Crystal & Symmetry & Case & Functional & Remark & Result \\
\hline
Sr$_{2}$Ni$_{5}$B$_{4}$ & C2/m, No. 12 & - & r2SCAN meta-GGA & - & imaginary part of the interband dielectric function at 3 eV 8.4; imaginary part of the interband dielectric function at 5 eV 5.2 \\
C8H18Cl4Si2 & P-1 & - & r²SCAN+rVV10 shifted to the HSE06 gap & - & refractive index in the long-wavelength limit 1.66; electronic dielectric constant 2.75; refractive index n (λ = 589 nm) 1.68; zero-frequency electronic birefringence Δn(0) 0.028; Δn(589 nm) 0.027; ν$_{d}$ 45 \\
V-phase Ti$_{4}$Ni$_{4}$Si$_{7}$(501) slab & - & no spin & r2SCAN meta-GGA & - & work function φ 4.42 eV \\
LaNiAl$_{3}$ & I4mm, No. 107 & - & r2SCAN meta-GGA & - & reflectance dip wavelength 520 nm; dip reflectance 51 % \\
amorphous Sb$_{15}$Se$_{60}$Si$_{25}$ & - & - & r²SCAN+rVV10 & a learned potential made the glass & harmonic vibrational heat capacity per unit mass at 500 K 0.331 kJ/(kg K); harmonic vibrational heat capacity per unit mass at 600 K 0.334 kJ/(kg K) \\
Fr$_{3}$RhF$_{6}$ & Fm-3m, No. 225 & - & r2SCAN meta-GGA & - & hull distance 0.0 meV per atom; density ρ 6.53 g/cc; formation energy per atom including spin-orbit coupling -2.555 eV per atom \\
Li$_{4}$Cu$_{3}$Cr$_{3}$Sb$_{2}$O$_{16}$ & Cm, No. 8 & - & r²SCAN+U & - & D(E$_{F}$) with spin-orbit interaction 0.10 per eV per atom \\
Sc$_{2}$SnTe$_{4}$ & C2/m, No. 12 & negative charge carriers (e⁻) & HSE06 + SOC & - & Seebeck coefficient at room temperature and a carrier concentration of 1e+18 cm⁻³ -450 μV K⁻¹; Seebeck coefficient at room temperature and a carrier concentration of 1e+19 cm⁻³ -261 μV K⁻¹; Seebeck coefficient at room temperature and a carrier concentration of 1e+20 cm⁻³ -119 μV K⁻¹; Seebeck coefficient at room temperature and a carrier concentration of 1e+21 cm⁻³ -32 μV K⁻¹ \\
TiTaO$_{4}$ & P-42$_{1}$m, No. 113 & - & HSE06 hybrid DFT & - & calculated minimum direct energy gap 2.09 eV; density ρ 7.16 g/cc; decomposition energy (negative if stable) -52 meV per atom \\
Cu2In2Te3S & C2 & Te on S's site, in the growth that favours it most & r²SCAN+rVV10 with HSE06 band edges & - & defect formation energy at the valence band maximum (q = 0) -0.02 eV \\
NiAuPb$_{2}$ & P-3m1, No. 164 & -1.2% biaxial strain in the (10-10) plane & N12-SX & - & calculated electronic band gap 0.00 eV \\
CuGe$_{2}$P$_{3}$ & Imm2, No. 44 & - & r2SCAN meta-GGA & - & solar energy absorption of an opaque layer 60 %; T$_{vis}$ of a 10 nm film 29 %; spectral extent of optical hyperbolicity 0.00 eV; mean ε2 over 800–2500 nm (interband only, no Drude term) 2.8 \\
C6H10N2Na2O10S2Zn & P21/c & - & r²SCAN+rVV10 & - & hull distance 138 meV per atom; E$_{coh}$ 4.50 eV per atom; density ρ 2.22 g/cc \\
Sr2PtNSb & P4/mmm & Y substituting for Sr, 1 in 12 & r²SCAN+SOC & - & substitutional energy -0.08 eV \\
KSrP & Pnma & - & r2SCAN meta-GGA & - & incompressibility 27 GPa \\
ordered YAs$_{0.75}$P$_{0.25}$ & Cmmm, No. 65 & - & r2SCAN meta-GGA & - & bare intraband plasma frequency ħω_p 1.67 eV; energy of the lowest plasmon mode 10.87 eV; solar energy absorption of an opaque layer 63 %; T$_{vis}$ of a 10 nm film 41 %; spectral extent of optical hyperbolicity 0.00 eV; mean ε2 over 800–2500 nm (interband only, no Drude term) 5.9 \\
AgSiF5 & C2/c & - & r²SCAN + SOC & - & spin splitting ΔE$_{VB}$ 0.00 meV; coefficient α of the SOC-induced valence-band spin splitting 0.00 eV Å; spin-orbit-induced spin splitting in the conduction band 0.00 meV; spin-splitting coefficient α for conduction electrons 0.00 eV Å \\
B$_{14}$Co$_{79}$Ge$_{7}$ glass & - & - & r2SCAN meta-GGA & a learned potential made the glass & density ρ 8.531 g/cc; average CN 12.1; avg. bond length 2.439 Å; formation energy relative to the pure elements 0.0609 eV per atom \\
Mg$_{2}$P$_{2}$Se$_{6}$ & R-3, No. 148 & Cl-for-Se substitution (ClSe) & r²SCAN+rVV10 with HSE06 band edges & - & unpaired-spin count for q = +1 0.00; unpaired-spin count for q = 0 1; unpaired-spin count for q = -1 0.00 \\
Mg3NF3 & Pm-3m & - & r2SCAN meta-GGA & - & Fröhlich polaron constant α of conduction electrons 2.28; polaron binding energy for electrons 171 meV; polaronic electron mass 0.64 m_0; Fröhlich polaron coupling constant for holes 4.67; hole-polaron binding energy E$_{b}$ 364 meV; polaron-renormalized hole effective mass 7.2 m_0 \\
Ti$_{5}$Rh$_{4}$Ga & P4/mmm, No. 123 & - & r2SCAN meta-GGA & - & d$_{NN}$(Ti–Rh) 2.66 Å; d$_{NN}$(Ti–Ga) 2.72 Å \\
Ta$_{3}$AuC$_{2}$ & P6$_{3}$/mmc, No. 194 & - & DFT (PBEsol) & - & incompressibility 257 GPa \\
TiTa$_{8}$W$_{2}$ & C2/m, No. 12 & - & DFT (PBEsol) & - & enthalpy of formation -0.02 eV per atom \\
BiWO$_{4}$F & C2/m, No. 12 & - & r2SCAN meta-GGA & - & calculated minimum direct energy gap 4.63 eV; calculated band-gap energy (incl. SOC) 3.96 eV \\
C$_{24}$H$_{30}$O$_{18}$P$_{6}$Tb$_{2}$ & P-1, No. 2 & - & r²SCAN+rVV10 & - & ΔE(VB1–VB2) 0.18 eV \\
Ta$_{4}$Ni & I4/m, No. 87 & - & PET-OMat-S (machine-learned potential) & - & mean atomic volume 16.9 A^3/atom \\
Ta$_{6}$Fe$_{5}$Ni & Immm, No. 71 & - & r2SCAN meta-GGA & - & N(E$_{F}$) 0.64 per eV per atom \\
ScAuGe & P-62m & - & r2SCAN meta-GGA & - & Sc 3d orbital occupancy per atom 1.9; scandium 3d band centre (filled states only, Fermi level at zero) -2.43 eV; Au 5d orbital occupancy per atom 9.6; gold 5d band centre (filled states only, Fermi level at zero) -5.57 eV; Ge 4s orbital occupancy per atom 1.5; germanium 4s band centre (filled states only, Fermi level at zero) -9.38 eV \\
Ca2PrRh & Pnma & - & r2SCAN meta-GGA & 4f moments left out & net magnetic moment μ 0.00 μ_B/atom \\
KCrP$_{2}$Se$_{3}$S$_{4}$ & C2, No. 5 & - & r²SCAN+rVV10 shifted to the HSE06 gap & - & refractive index at 589 nm for light polarized along c 2.44; refractive index n$_{b}$ at 589 nm 2.59; index of refraction for 589 nm light polarized perpendicular to the bc-plane 2.74 \\
cubic BeS (110) with a fcc Au (111) overlayer & - & - & r²SCAN+rVV10 & this method failed a lab check: work of separation & work of separation (WoS) 0.473 J/m² \\
SnSb$_{2}$Te$_{4}$/HfS$_{2}$ heterobilayer & - & - & r²SCAN+rVV10 with HSE06 band edges & unreliable, as it has next to no gap & barrier height for electrons going from HfS$_{2}$ to SnSb$_{2}$Te$_{4}$ 0.267 eV \\